DFT results

MACE-MPA-0+D3(BJ) (machine-learned potential) gives a sheet of Hf2S3Se (Cm) (1 layer) a cleavage energy of 0.42 J m⁻².
PET-OMat-S+D3(BJ) (machine-learned potential) predicts that a sheet of BiSb3Se3Te3 (Pm) (2 layers) has a cleavage energy of 0.41 J m⁻².